Calculated properties

1. Ir₃Ti₄W(100) surface (I4/mmm, No. 139): r²SCAN electron work function 4.64 eV
2. CoPtTi(131) surface (Cmcm, No. 63): r²SCAN electron work function 4.56 eV
3. Cs₃Hg₄(107) surface (Immm, No. 71): r2SCAN+rVV10 electron work function 2.19 eV
4. CuNiSi₂Y(100) surface (I4̄m2, No. 119), slab thickness = 7.9 Å: GGA-PBEsol electron work function 4.23 eV